Computed values

compound & symmetry & theory & remark & result \\
\hline
Fe2SeS3 & R-3 & r2SCAN meta-GGA & - & magnetic moment 0.00 μB per formula unit \\
monoclinic lithium cadmium aluminum sulfide LiCd₂AlS₄ & No. 6 & HSEsol & - & total spin moment 0.00 μB per formula unit \\
orthorhombic GeSi₂Se₆ & No. 43 & r2SCAN+rVV10 & - & total magnetic moment per formula unit 0.00 μB \\
monoclinic Hf-Mn-Al compound Hf₃Mn₈Al & No. 8 & r2SCAN meta-GGA & - & total magnetic moment per formula unit 0.15 μB \\
orthorhombic Fe-Pt-Ni compound Fe₅Pt₄Ni & No. 47 & MS1 & - & magnetic moment per formula unit 17.11 μB \\
SrCu2O4 & P4/mnc & r2SCAN+U & - & magnetic moment 0.00 μB per formula unit \\
orthorhombic SbTeBr & No. 62 & r2SCAN+D4 & - & magnetic moment 0.00 μB per formula unit \\
monoclinic sodium hafnium fluoride Na₅Hf₂F₁₃ & No. 12 & r2SCAN meta-GGA & - & total magnetic moment per formula unit 0.00 μB \\
monoclinic lithium copper oxide Li₃Cu₂O₄ & No. 12 & r2SCAN meta-GGA & other calculations of this phase find no net moment & magnetic moment 1.00 μB per formula unit \\
monoclinic copper vanadium fluoride CuVF₆ & No. 14 & r2SCAN+U+rVV10 & - & total spin moment 0.00 μB/formula unit \\
Ba8RuNb7O28 & P1 & r2SCAN meta-GGA & the magnetic order is undecided & magnetic moment per formula unit 1.00 μB \\
C15 LuRh₂ & No. 227 & B3LYP & - & net moment 0.00 μB/formula unit \\
tetragonal Co-Pd compound CoPd & No. 123 & DFT (PBEsol) & - & magnetic moment 2.22 μB/formula unit \\
tetragonal calcium yttrium platinum antimonide CaYPt₂Sb₂ & No. 115 & r2SCAN meta-GGA & - & total spin moment 0.00 μB/formula unit \\
Rh2PdIn3Ge4 & I4/mmm & r2SCAN meta-GGA & - & net moment 0.00 μB/formula unit \\
rhombohedral calcium tin fluoride CaSnF₆ & No. 148 & r2SCAN+rVV10 & - & magnetic moment per formula unit 0.00 μB \\
orthorhombic Y-Mg-In compound Y₃MgIn & No. 63 & r2SCAN meta-GGA & - & net magnetic moment 1.23 μB per formula unit \\
tetragonal gold iridium oxide Au₄IrO₄ & No. 87 & r2SCAN meta-GGA & - & magnetic moment per formula unit 0.00 μB \\
rhombohedral niobium molybdenum chromium oxide NbMo₂CrO₆ & No. 146 & r2SCAN+rVV10 & doubtful; another spin order may be lower & net moment 1.0 μB/formula unit \\
tetragonal lithium hexafluorobismuthate & No. 84 & r2SCAN meta-GGA & - & total magnetic moment 0.00 μB/formula unit \\
orthorhombic Nb₃Fe₃Ni₃InGa₂ & No. 44 & HSE06 hybrid DFT & another spin order may be lower & net moment 6.73 μB/formula unit \\
Sr(N3)Br & P21/m & HSE06 hybrid DFT & - & total magnetic moment 0.00 μB/formula unit \\
tetragonal yttrium titanium sulfide YTiS & No. 129 & r2SCAN+SOC & another spin order may be lower & magnetic moment per formula unit 0.85 μB \\
ScAuGe & P63mc & r2SCAN meta-GGA & - & net moment 0.00 μB/formula unit \\
monoclinic RbCaVI₄Cl₂ & No. 5 & HSE06 hybrid DFT & another spin order may be lower & total spin moment 2.00 μB per formula unit \\
tetragonal Mn-Ru-Sn compound MnRu₄Sn₃ & No. 139 & HSE06 hybrid DFT & - & total magnetic moment 0.00 μB per formula unit \\
orthorhombic cesium titanium phosphide Cs₂TiP₂ & No. 72 & DFT (PBE) & - & total magnetic moment 0.00 μB/formula unit \\
rhombohedral Li-Pm-Tl-Sn compound Li₃Pm₂TlSn & No. 160 & r2SCAN meta-GGA & 4f moments left out & net moment per formula unit 0.00 μB \\
hexagonal Cr₂PAs & No. 187 & DFT-LDA & another spin order may be lower & total spin moment 4.52 μB/formula unit \\
CoPt3 & Pm-3m & DFT-LDA & - & magnetic moment 2.88 μB per formula unit \\
VMoO5 & P4/n & r2SCAN meta-GGA & other calculations of this phase find no net moment & net magnetic moment 1.00 μB per formula unit \\
tetragonal Li-Gd-In-Sn compound Li₂Gd₂InSn & No. 115 & r2SCAN meta-GGA & - & total magnetic moment per formula unit 0.00 μB \\